DFT results

crystal	space group	method	total spin moment per formula unit [μB]
Ag2MnGaTe4	Pmn21, orthorhombic	r²SCAN	0.00